Computed values

Q: What does r²SCAN+rVV10 give for tetragonal ZnV2Te4 (I4_1/amd)?
A: The plasma frequency is 0.85 eV, the rms Fermi velocity is 2.28 ×10⁵ m/s, the resistivity times mean free path is 174 ×10⁻¹⁶ Ω m², the lowest plasma frequency is 0.80 eV, the highest plasma frequency is 0.96 eV and the resistivity times mean free path along best axis is 146 ×10⁻¹⁶ Ω m².

Task: estimate the r²SCAN+rVV10 result for monoclinic YPuCl6 (C2).
Answer: site moments (Pu) 4.71 μB